- orthorhombic Zn$_{3}$Y$_{2}$ (space group #63), (010) surface plane: DFT (r2SCAN) vacuum work function 2.93 eV